Li4Zr2SiGeO10 [P-4m2] by MACE-MPA-0 (machine-learned potential) -> unit cell volume 208.9 Å³, number of formula units Z 1
orthorhombic Pb6Au3Gd [No. 63] by PBE+U -> unit cell volume (40 atoms) 1147 Å³